First-principles data

Ag3Te2Cl2 [C2/m]; r2SCAN+rVV10; electronic DOS at the Fermi energy: 0.31 per eV per atom
Pd3Ag [P63/mmc]; r²SCAN; lattice parameter along the a axis: 5.565 Å; lattice parameter c: 4.641 Å; density ρ: 11.40 g/cm^3; average nearest-neighbor distance ⟨dNN⟩: 2.767 Å; shortest interatomic contact: 2.762 Å